Simulation summary

* YLaO₃ (space group No. 206), random substitutional alloy: hybrid DFT (HSE06) calculated band gap with SOC 5.15 eV, calculated smallest direct band-gap energy Eg,dir 5.33 eV, calculated bandgap bowing coefficient b 0.55 eV
* Nb12SnSb3 (space group Pmmm): DFT (r2SCAN) calculated band gap with SOC 0.00 eV